First-principles data

rhombohedral titanium zirconium lead selenide TiZrPbSe₆ in R3, No. 146 by vdW-DF3-opt2 -> unit-cell volume (hexagonal axes) 672.5 Å³, number of atoms in the cell 27, volume per atom 24.91 Å³